DFT results

| formula | symmetry | method | remark | result |
|---|---|---|---|---|
| B1 indium nitride | - | r²SCAN | - | volume of the unit cell (8 atoms) 100.9 Å³; volume per atom 12.61 Å³ |
| lutetium indium oxide LuInO₃ | R-3, No. 148 | SevenNet-l3i5 (machine-learned potential) | - | volume of the unit cell (hexagonal axes, 30 atoms) 403.4 Å³ |
| RaSeS | C2/m, No. 12 | r2SCAN+rVV10 | - | volume of the unit cell 379.4 Å³; number of formula units Z 4 |
| nickel niobate | Pbcn, No. 60 | BEEF-vdW | - | volume of the unit cell (Z = 4) 415.8 Å³ |
| SrNi4O8 | R-3m | r²SCAN | - | volume of the unit cell (hexagonal axes) 497.3 Å³; number of atoms in the cell 39 |
| cubic zirconium dihydride | - | GGA-PBEsol | - | volume of the unit cell (12 atoms) 108.1 Å³; volume per atom 9.008 Å³ |
| Ca₂SbPtN₂ | Pmmm, No. 47 | mBEEF | - | volume of the unit cell 111.2 Å³; number of formula units Z 1 |
| TiWO5 | Pmn21 | PET-OMat-S (machine-learned potential) | - | volume of the unit cell 190.0 Å³; number of atoms in the cell 14 |
| Ge₂As₂O₅ | P-3m1, No. 164 | rev-vdW-DF2 | - | volume of the unit cell (Z = 1) 118.7 Å³; volume per atom 13.19 Å³ |
| Ca2FeTaO6 | P21/m | r²SCAN | - | volume of the unit cell 234.2 Å³; number of atoms in the cell 20; volume per atom 11.71 Å³ |
| K3CoCl5 | P4/mmm | r2SCAN+rVV10 | - | volume of the unit cell 213.8 Å³; number of formula units Z 1 |
| Ag24BeSi7O32 | R3 | r²SCAN | - | volume of the unit cell (hexagonal axes, 192 atoms) 2477 Å³ |
| L10 PdAg | P4/mmm | r²SCAN | - | volume of the unit cell (Z = 1) 31.98 Å³ |
| Ta₅Nb intermetallic | P4/mmm, No. 123 | r2SCAN+rVV10 | - | volume of the unit cell (Z = 1) 107.3 Å³ |
| SrCaZrPbO6 | R3 | MACE-MPA-0 (machine-learned potential) | - | volume of the unit cell (hexagonal axes) 438.5 Å³; number of atoms in the cell 30 |
| Sc2CoAg | P4/mmm | GGA-PBEsol | - | volume of the unit cell 67.85 Å³; number of atoms in the cell 4 |
| MgZrCoIn intermetallic | P4/nmm, No. 129 | PET-OMat-S (machine-learned potential) | - | volume of the unit cell (Z = 2) 149.2 Å³ |
| tantalum cobalt germanide Ta₄CoGe | P4/mcc, No. 124 | r²SCAN | - | volume of the unit cell (Z = 2) 193.8 Å³ |
| Cs₂AuPBr₆ | P4/mmm, No. 123 | GGA-PBEsol | - | volume of the unit cell 304.2 Å³; number of atoms in the cell 10 |
| La₃NPSb | P2₁/m, No. 11 | r²SCAN | - | volume of the unit cell 369.9 Å³; number of atoms in the cell 12 |
| tantalum molybdenum carbide TaMoC₂ | P-6, No. 174 | SCAN | - | volume of the unit cell 137.4 Å³; number of formula units Z 3 |
| AgPdZn2 | P4/mmm | PET-OMAD-S (machine-learned potential) | doubtful: it relaxed to a cell whose proportions differ from the given one's by over 8% | volume of the unit cell (4 atoms) 57.37 Å³; volume per atom 14.34 Å³ |
| barium copper nitride Ba₆Cu₃N₅ | P4₂mc, No. 105 | r²SCAN | - | volume of the unit cell 630.3 Å³; number of formula units Z 2 |
| Na₂HgSiS₃Se | Cm, No. 8 | PBEsol+D3 | - | volume of the unit cell 355.5 Å³; number of formula units Z 2 |
| inverse spinel Zn2SnO4 | Imma | r²SCAN | - | volume of the unit cell 325.1 Å³; number of formula units Z 4 |
| CaBi₂SiO₆ | R3, No. 146 | LDA | - | volume of the unit cell (hexagonal axes) 365.6 Å³; number of atoms in the cell 30 |
| Hf₂PdAu intermetallic | Fm-3m, No. 225 | HSE12s | - | volume of the unit cell 303.7 Å³; number of formula units Z 4 |
| Rb2LiIrI6 | P-3m1 | HSE | - | volume of the unit cell 402.9 Å³; number of formula units Z 1 |
| Nb₆PbSn intermetallic | Pm-3, No. 200 | GGA-PBE | - | volume of the unit cell (Z = 1) 152.4 Å³ |
| Mg15Sn16GeBP31 | P1 | r2SCANh | - | volume of the unit cell (Z = 1) 1564 Å³; volume per atom 24.44 Å³ |
| KCaB₃O₃F₆ | P-6c2, No. 188 | r2SCAN0 | - | volume of the unit cell (28 atoms) 356.2 Å³; volume per atom 12.72 Å³ |
| cadmium zinc sulfide Cd₇ZnS₈ | P3m1, No. 156 | SG4 | - | volume of the unit cell 385.7 Å³; number of formula units Z 1 |